Simulation summary

Compound	Symmetry	Case	Functional	Median mean free path of heat-carrying phonons [nm]	Median v_g (heat carriers) [km s⁻¹]	Thermal-conductivity-weighted median phonon lifetime [ps]
trigonal BiRhTiO6	P312, trigonal	for T = 600 K	r2SCAN meta-GGA	14	2.8	4.7